DFT results

H in an interstitial position (H<sub>i</sub>) in Ba<sub>3</sub>S<sub>7</sub>Sb<sub>2</sub> (C2/c, monoclinic) was studied in DD-RSH-CAM, where its trap level E<sub>t</sub> − E<sub>v</sub> (+/−) equals 1.75 eV and its trap depth E<sub>c</sub> − E<sub>t</sub> (+/−) equals 1.54 eV.

Within HSE06 hybrid DFT, Sr at the Ba position (Sr<sub>Ba</sub>) in frankdicksonite (barium fluoride) is found to have a trap level E<sub>t</sub> − E<sub>v</sub> (+/0) of 0.67 eV, a donor ionization energy (+/0) of 8.09 eV, an acceptor ionization energy (0/−) of 8.54 eV and a trap depth E<sub>c</sub> − E<sub>t</sub> (0/−) of 0.23 eV.

Interstitial H in Hg6Si2O7 (C2/m) was studied in r2SCAN with HSE06 band edges (remark: further charges may be stable), where its trap level E<sub>t</sub> − E<sub>v</sub> (+/0) equals 2.30 eV and its donor ionization energy (+/0) equals 0.06 eV.

Within HSE06 hybrid DFT, a Te vacancy (V<sub>Te</sub>) in Bi<sub>5</sub>RbTe<sub>8</sub> (C2/m, monoclinic) (lattice site 4i, frac. coords [0.07, 0, 0.67]) (remark: further charges may be stable) is found to have a trap level E<sub>t</sub> − E<sub>v</sub> (2+/0) of 0.76 eV and a trap depth E<sub>c</sub> − E<sub>t</sub> (2+/0) of 0.42 eV.

Pm at the Mg position (Pm<sub>Mg</sub>) in MgSe<sub>2</sub>O<sub>5</sub> (magnesium diselenite) (Pbcn, orthorhombic) was studied in HSE06 hybrid DFT (remark: 4f levels left out), where its trap level E<sub>t</sub> − E<sub>v</sub> (+/−) equals 3.09 eV and its trap depth E<sub>c</sub> − E<sub>t</sub> (+/−) equals 1.31 eV.

Cr in an interstitial position (Cr<sub>i</sub>) in cubic dysprosia was studied in DD-RSH-CAM (remark: further charges may be stable; 4f levels left out), where its trap level E<sub>t</sub> − E<sub>v</sub> (4+/3+) equals 0.76 eV, its trap depth E<sub>c</sub> − E<sub>t</sub> (4+/3+) equals 6.15 eV, its trap level E<sub>t</sub> − E<sub>v</sub> (3+/2+) equals 3.99 eV and its trap depth E<sub>c</sub> − E<sub>t</sub> (3+/2+) equals 2.92 eV.

Within r2SCAN meta-GGA, Re at the Si position (Re<sub>Si</sub>) in a-Si<sub>40</sub>N<sub>40</sub>O<sub>20</sub> (mean across sites) (remark: the same calculation in HSE06 failed its lab check in oxides; a learned potential made the glass) is found to have a trap level E<sub>t</sub> − E<sub>v</sub> (2+/+) of -0.28 eV, a trap level E<sub>t</sub> − E<sub>v</sub> (+/0) of 0.78 eV and an acceptor ionization energy (0/−) of 2.03 eV.

Within r2SCAN with HSE06 band edges, Sn at the As position (Sn<sub>As</sub>) in RhAs<sub>2</sub> (rhodium diarsenide) (P2<sub>1</sub>/c, monoclinic) (Wyck. 4e, frac. coords [0.34, 0.63, 0.13]) is found to have an acceptor ionization energy (0/−) of 0.01 eV and a trap depth E<sub>c</sub> − E<sub>t</sub> (0/−) of 0.72 eV.

Within r2SCAN with HSE06 band edges, La on Sr's site in SrY2O4 (Cmcm) is found to have a trap level E<sub>t</sub> − E<sub>v</sub> (+/0) of 4.67 eV and a donor ionization energy (+/0) of 0.03 eV.

Within r2SCAN with HSE06 band edges, N in an interstitial position (N<sub>i</sub>) in monoclinic hafnia (P2<sub>1</sub>/c, monoclinic) (remark: further charges may be stable) is found to have an acceptor ionization energy (0/−) of 2.44 eV, a trap depth E<sub>c</sub> − E<sub>t</sub> (0/−) of 3.25 eV, a trap level E<sub>t</sub> − E<sub>v</sub> (−/3−) of 3.80 eV and a trap depth E<sub>c</sub> − E<sub>t</sub> (−/3−) of 1.89 eV.

A Si vacancy (V<sub>Si</sub>) in cuspidine (Ca<sub>4</sub>F<sub>2</sub>O<sub>7</sub>Si<sub>2</sub>) (Wyck. 4e, frac. coords [0.23, 0.19, 0.63]) was studied in HSE06 hybrid DFT, where its trap level E<sub>t</sub> − E<sub>v</sub> (0/2−) equals 3.38 eV, its trap depth E<sub>c</sub> − E<sub>t</sub> (0/2−) equals 3.07 eV, its trap level E<sub>t</sub> − E<sub>v</sub> (2−/4−) equals 4.58 eV and its trap depth E<sub>c</sub> − E<sub>t</sub> (2−/4−) equals 1.87 eV.